Calculated properties

Sc2PdGa intermetallic (space group Pmma, No. 51) by DFT-r2SCAN → magnitude of the Ga quadrupole coupling constant 12.6 MHz, highest nuclear quadrupole resonance frequency of gallium 6.40 MHz
Rb2PdOSe (space group Imm2, No. 44), +5.4% shear strain between [010] and [001] by DFT-r2SCAN (remark: without LO-TO splitting) → top zone-centre optical mode 417 cm⁻¹
C20H14Cl6Hg3N4 (space group P-1, No. 2) by r²SCAN+rVV10 → NN C–H separation 1.08 angstrom, NN C–N separation 1.29 angstrom, NN C–C separation 1.37 angstrom, NN Hg–Cl separation 2.38 angstrom
InAl3P3As (space group Pmm2, No. 25), at 4.5 GPa by DFT-r2SCAN → total (electronic + ionic) dielectric constant 10.0